DFT results

| Formula | Space group | System | Functional | Remark | Result |
|---|---|---|---|---|---|
| Ti2N2O | I4/mmm | - | DFT (PBEsol) | doubtful | mh* (harmonic average over directions) 0.510 m0 |
| tetragonal SrSnO3 | I4/mcm | - | DFT (PBEsol) | doubtful | mh* (harmonic average over directions) 1.910 m0 |
| MgCaSe2 | P4/mmm | - | DFT (PBEsol) | - | mh* (harmonic average over directions) 0.313 m0; G_VRH 37.17 GPa; Hill-averaged Young's modulus 91.63 GPa; c11 105.3 GPa; c12 40.94 GPa |
| MgAl2Te4 | R-3m | - | TASK | - | mh* (harmonic average over directions) 0.876 m0 |
| strontium hafnate | P63/mmc | - | r2SCAN meta-GGA | - | mh* (harmonic average over directions) 1.610 m0 |
| tricalcium aluminate | I4/mmm | - | r²SCAN+D4 | - | mh* (harmonic average over directions) 1.033 m0 |
| sodium phosphide | Pm-3m | - | DFT (PBEsol) | - | mh* (harmonic average over directions) 1.397 m0; G_VRH 6.60 GPa; Hill-averaged Young's modulus 17.12 GPa; c11 40.55 GPa; c12 0.82 GPa |
| C7H3F2N | P21/m | at a pressure of 3 GPa | r²SCAN+D3(BJ)-ATM | doubtful | mh* (harmonic average over directions) 2.381 m0 |
| NaIrSe2 | R3m | - | r2SCAN meta-GGA | - | mh* (harmonic average over directions) 1.032 m0 |
| Ba2HFCl2 | P-4m2 | - | HSE06 hybrid DFT | doubtful | mh* (harmonic average over directions) 3.752 m0 |
| ordered TiS2Br1.5Cl0.5 | P1 | - | DFT-LDA | - | mh* (harmonic average over directions) 1.235 m0 |
| Al2GaP2Sb | I-4m2 | - | TM | doubtful | mh* (harmonic average over directions) 0.254 m0 |
| BiAg5Ba2Se2S4 | C2/m | - | rev-vdW-DF2 | - | mh* (harmonic average over directions) 0.939 m0 |
| Mg2SeI2 | R-3m | sheet, layer count 1 | r²SCAN+D3(BJ) | - | mh* (harmonic average over directions) 0.473 m0 |
| AlSb3Nb4O16 | P1 | - | DFT (PBEsol) | doubtful: the cell isn't fully relaxed | mh* (harmonic average over directions) 3.215 m0; G_VRH 33.79 GPa; Hill-averaged Young's modulus 81.67 GPa; Poisson's ratio (Voigt–Reuss–Hill average) 0.209; vL (polycrystal) 4.171 km s⁻¹ |
| ZrMo2O8 | C2/m | -1.6% uniaxial strain along [001] | TASK | - | mh* (harmonic average over directions) 2.435 m0 |
| BaSbAsO6 | P312 | - | DFT (PBEsol) | doubtful | mh* (harmonic average over directions) 3.216 m0 |
| ordered Al1.5Ga0.5SiO5 | Pnn2 | - | r2SCAN meta-GGA | doubtful | mh* (harmonic average over directions) 3.964 m0 |
| sodium metazirconate | Cmmm | - | DFT-LDA | doubtful | mh* (harmonic average over directions) 1.273 m0 |
| WMo3S2Te6 | Imm2 | +1.5% biaxial strain in the (010) plane, other dimensions held | rev-vdW-DF2 | - | mh* (harmonic average over directions) 1.347 m0; energy difference ΔE with respect to the unstrained lattice 5.462 meV atom⁻¹; mean in-plane stress (negative in compression) 2.503 GPa |
| CsRbSe2 | Pmc21 | - | r2SCAN meta-GGA | - | mh* (harmonic average over directions) 0.902 m0 |
| CdZnSn2As4 | I-4 | - | TASK | - | mh* (harmonic average over directions) 0.095 m0 |
| NaSbV4O12 | P-1 | - | r2SCAN meta-GGA | - | mh* (harmonic average over directions) 3.820 m0 |
| PbSi4C5 | I-4m2 | - | mBEEF | doubtful | mh* (harmonic average over directions) 0.570 m0 |
| SbGa3Se4Te2 | Cm | - | r2SCAN meta-GGA | doubtful | mh* (harmonic average over directions) 0.798 m0 |
| C16H4F6P2Se2 | P-1 | - | DFT-LDA | - | mh* (harmonic average over directions) 2.638 m0 |
| K2GeF6 | Fm-3m | - | r2SCAN meta-GGA | doubtful | mh* (harmonic average over directions) 4.575 m0 |
| VSn2I6 | C2/m | - | rVV10 | - | mh* (harmonic average over directions) 0.930 m0; G_VRH 7.40 GPa; Hill-averaged Young's modulus 19.50 GPa; largest atomic spin magnetic moment 2.752 μB; Poisson's ratio (Voigt–Reuss–Hill average) 0.318 |
| carbon dioxide | P42/mnm | - | HSE06+D3 | doubtful | mh* (harmonic average over directions) 3.473 m0 |
| wurtz-kesterite ZnAg2SiS4 | - | +1.5% strain applied along the [001] axis | r2SCAN meta-GGA | - | mh* (harmonic average over directions) 0.934 m0; energy difference ΔE with respect to the unstrained lattice 0.761 meV atom⁻¹; tension-positive uniaxial stress 0.823 GPa |
| ordered Zn0.5Cd0.5Te | P-4m2 | -3% strain applied along the [110] axis | DFT (PBEsol) | - | mh* (harmonic average over directions) 0.155 m0; energy difference ΔE with respect to the unstrained lattice 2.773 meV atom⁻¹; tension-positive uniaxial stress -0.885 GPa |
| Mg7S3Te4 | R3m | - | DFT (PBEsol) | - | mh* (harmonic average over directions) 0.504 m0 |